Computed values

crystal & space group & theory & result \\
\hline
Cr1 Ti2 & I4/mmm & DFT (r2SCAN) & mean Bader basin volume (Ti) 14.5 Å³; mean Bader basin volume (Cr) 20.3 Å³ \\
Al5 Cu1 V6 & Immm & DFT (r2SCAN) & mean Bader basin volume (V) 13.4 Å³; mean Bader basin volume (Cu) 18.3 Å³; mean Bader basin volume (Al) 14.5 Å³ \\
K$_{2}$Fe$_{2}$O(C$_{2}$O$_{4}$)$_{2}$Cl$_{2}$·4H$_{2}$O & Fdd2 & r2SCAN+U+rVV10 & mean Bader basin volume (K) 19.6 Å³; mean Bader basin volume (Fe) 8.2 Å³; mean Bader basin volume (H) 2.3 Å³; mean Bader basin volume (C) 5.0 Å³; mean Bader basin volume (O) 16.9 Å³; mean Bader basin volume (Cl) 29.5 Å³ \\
Co1 Ni5 Pt6 & Immm & DFT (r2SCAN) & mean Bader basin volume (Co) 9.7 Å³; mean Bader basin volume (Ni) 9.9 Å³ \\